DFT results

Formula	Symmetry	Functional	Magnetic moment [μB per formula unit]
NiAuF5	P4/mmm	r2SCAN+U	0.00
Ag2 Te2 Tl1	No. 139	DFT (r2SCAN)	0.00
anilite Cu₇S₄	-	DFT (r2SCAN)	0.00
CsCr2OF5	I41md	DFT (PBE)	0.00